Calculated properties

PdCuAsO (space group P4/nmm) ((001)-plane biaxial strain: +0.75%) was studied in PBEsol+DMFT, where its linear specific heat coefficient γ equals 10.104 mJ/(mol K²). MoNbSeTe3 (space group P3m1) (on the lattice of MoVSeTe3) was studied in PBEsol+DMFT, where its linear specific heat coefficient γ equals 11.616 mJ/(mol K²). VAl (space group Cmmm) was studied in PBEsol+DMFT, where its linear specific heat coefficient γ equals 3.994 mJ/(mol K²). TiCo (space group Pm-3m) (-2.4% strain applied along the [111] axis) was studied in PBEsol+DMFT, where its linear specific heat coefficient γ equals 9.370 mJ/(mol K²). Within PBEsol+DMFT, VMnCoNi (space group Pmmm) is found to have a linear specific heat coefficient γ of 30.892 mJ/(mol K²). α-Ti (space group P63/mmc) (-0.8% uniaxial strain along [1-100]) was studied in PBEsol+DMFT, where its linear specific heat coefficient γ equals 2.598 mJ/(mol K²). As measured, unstrained Ti (P63/mmc) has a Sommerfeld coefficient of 3.24 mJ/(mol K²) (low-temperature specific heat). ordered Zr0.25Ti0.75Te2 (space group R-3m) was studied in PBEsol+DMFT, where its linear specific heat coefficient γ equals 2.400 mJ/(mol K²). NbPd2P2 (space group P-3m1) was studied in PBEsol+DMFT, where its linear specific heat coefficient γ equals 6.250 mJ/(mol K²).